Simulation summary

MgHfN2 (space group I41/amd), interstitial H; r2SCAN (remark: may include the filling of a band); binding energy of one added H atom -1.58 eV
Zr3Al2 intermetallic (space group P4/mbm), at 10 gigapascals; PBEsol; density of states within about 0.2 eV of the Fermi level 0.885 states/eV per atom
calcium molybdenum oxide (Ca6MoO8) (space group I4/mmm); r²SCAN+U and HSE06; strongest infrared line 299 cm-1; strongest infrared line's intensity 2344 km/mol; total infrared intensity 10614 km/mol; highest polar longitudinal frequency 619 cm-1
ScCoIr2B (space group P4/mmm); r²SCAN with spin–orbit coupling; spin magnetisation 0.26 T
magnesium zinc selenide (MgZnSe2) (space group P3m1), Zn-on-Se antisite, site 1a: 0 0 0.62; r²SCAN+rVV10 with HSE06 band edges (remark: further charges may be stable); unpaired electrons (charge +2) 0.00; unpaired electrons (charge +1) 1; unpaired electrons (charge 0) 0.00; unpaired electrons (charge -1) 1
NdCuS2 (space group P21/c); r2SCAN; shear modulus 42.2 GPa; Young's modulus 108 GPa; Poisson ratio 0.28; density 5.66 g/cm³; hydrostatic bulk modulus 79.7 GPa; universal anisotropy index 0.31
magnesium zinc selenide (MgZn3Se4) (space group P-43m), Li on the Zn site, under the most favorable growth conditions for the defect; r²SCAN with HSE06 band edges (remark: further charges may be stable); formation energy with Fermi level in mid gap 0.07 eV
rubidium hexafluoroantimonate (space group R-3); r2SCAN; volume 16.1 Å³ per atom
lithium tantalum niobium oxide (Li4TaNb3O12) (space group R3), Ti on the Ta site; r²SCAN with HSE06 band edges; zero phonon line (electron capture at charge 0) 3.97 eV; relaxation energy (electron capture at charge 0) 1.10 eV; mean phonon energy (electron capture at charge 0) 61 meV; lower bound on the Huang Rhys factor (electron capture at charge 0) 18.1; emission peak if radiative (electron capture at charge 0) 2.87 eV
W4Cu intermetallic (space group I4/m); r2SCAN (remark: doubtful: the average over energy may be far from the value at the Fermi level itself, and can even change the other way); density of states within about 0.2 eV of the Fermi level 0.663 states/eV per atom
Zr2Ni2Si3 (space group Cmcm); r2SCAN; interband ε2 (0.5 eV) 63; interband ε2 (0.75 eV) 41; interband ε2 (1 eV) 29; interband ε2 (1.25 eV) 29; interband ε2 (1.5 eV) 27; interband ε2 (2 eV) 22
LaRhSi2 (space group Cmcm); r2SCAN; absorption of a small sphere in water (400 to 700 nm) 19 μm²/μm³; absorption of a small sphere in water (700 to 1350 nm) 7.9 μm²/μm³
Co3Pt2Pd2Ni intermetallic (space group P-4m2); PBEsol; energy of formation -0.01 eV per atom
Ti4MoGa3 intermetallic (space group I4/mmm); r2SCAN; interband ε2 (3 eV) 25; interband ε2 (5 eV) 11
Be(H2PO2)2 (space group P41212); r²SCAN+rVV10 (remark: without LO-TO splitting); top optical phonon 2483 cm⁻¹
Ti2Mo2C3 (space group C2/m), (31-1) surface, ending in Ti2Mo2C3 over Ti2Mo2C3; r2SCAN; tensile surface stress averaged over directions 2.9 N/m